Within r²SCAN, Co2ZnSi (P-6m2) is found to have a magnetization M of 0.00 Bohr magnetons per atom.
Within r²SCAN, YIn3 on top of Si(111) is found to have an interface energy of 0.48 J m⁻².
C17H16O2 (P21) was studied in r²SCAN + spin-orbit coupling, where its r²SCAN energy gap with spin-orbit interaction equals 3.14 eV.
YIn4O6 (I4/mmm) (spin-orbit: if heavy) was studied in anisotropic Eliashberg theory in r²SCAN, where its T_c (anisotropic Eliashberg, r2SCAN, any SOC correction included) equals 0.2 K.
ScHf2Ni4Ge2Si2 (Immm) was studied in r²SCAN, where its Drude plasma energy ħΩ_p equals 2.47 eV, its √⟨v_F²⟩ equals 2.29 ×10⁵ m/s, its λ × ρ_0 equals 23.8 ×10⁻¹⁶ Ω m², its minimum unscreened plasma frequency equals 1.77 eV, its ω_p,max equals 2.92 eV and its ρλ product along the best axis equals 17.1 ×10⁻¹⁶ Ω m².
MgHgZn3S5 (R3m) was studied in SG4, where its atomic volume equals 21.0 A^3/atom.
Within PBEsol+DMFT at 600 K, paramagnetic, ZnFe3N4 (P-43m) (double counting: following, bands: pbesol, kelvin: 600) is found to have a DMFT gap in the paramagnetic phase of 0.0 eV, a maximum single-axis long-lived local moment of the paramagnetic phase from DMFT of 3.90 μ_B and a max. local √⟨m_z²⟩ (DMFT) of 4.02 μ_B.
Ca2Au3In (Fmmm) was studied in r²SCAN, where its avg. Bader vol. (Ca) equals 13.9 Å³, its avg. Bader vol. (Au) equals 28.9 Å³ and its avg. Bader vol. (In) equals 24.7 Å³.
Within r²SCAN+rVV10, PaOBr3 (C2/m) (T/K = 300) is found to have a third-order anharmonic force in classically sampled thermal configurations as a percent of the harmonic force of 18, a % of heat-carrying phonon scattering from 4ph processes of 23 and a percentage of lattice thermal conductivity from wave-like tunnelling of 8.
Within PBEsol, Sc2InGa2N5 (C2/m) is found to have a G_H of 114.6 GPa, a Hill Young's modulus E_H of 288.8 GPa, a Poisson's ratio (Hill) of 0.260, a longitudinal sound velocity v_l (polycrystalline) of 7.444 km/s and a polycrystalline transverse sound velocity of 4.239 km/s.
LaNi9Si4 (I4/mcm) was studied in r²SCAN, where its Drude plasma energy ħΩ_p equals 2.95 eV, its √⟨v_F²⟩ equals 2.49 ×10⁵ m/s, its λ × ρ_0 equals 15.1 ×10⁻¹⁶ Ω m², its minimum unscreened plasma frequency equals 2.65 eV, its ω_p,max equals 3.48 eV and its ρλ product along the best axis equals 10.8 ×10⁻¹⁶ Ω m².
Within r²SCAN+rVV10, C24H16Cl2CuN2O4 (P-1) is found to have a magnetization M of 0.02 Bohr magnetons per atom.
Within r²SCAN, YZrAu4Zn2 (P4/mmm) is found to have a colour parameter L* of 77, a color coordinate a* of -1, a colour coordinate b* of 3 and a chroma in the CIE L*a*b* colour space of 3.
LuTiAl6 (P-6m2) was studied in optB86b-vdW, where its formation energy per atom equals -0.33 eV/atom.
Within PET-OMat-S (machine-learned potential), Y2GaC (R-3m) is found to have a lowest Γ-point phonon frequency excluding acoustic modes (imaginary reported as negative) of 86.07 cm⁻¹.
Within r²SCAN, Ca4NiZn (C2/c) is found to have a magnetization M of 0.04 Bohr magnetons per atom.